According to r²SCAN+D3(BJ), AgSeO₃ (P1̄) (remark: doubtful: it relaxed to a cell whose proportions differ from the given one's by over 8%) has a unit cell volume (Z = 2) of 160.3 Å³.

At the SOGGA level, CoNiCu2 (P-6m2) shows a unit cell volume (8 atoms) of 86.01 Å³.

According to DFT (r2SCAN), InMg₂N (P6₃/mmc) has a unit cell volume of 135.8 Å³ and a number of formula units Z of 2.

According to GFN1-xTB (tight binding), Ge has a unit cell volume of 195.1 Å³ and a number of atoms in the cell of 8.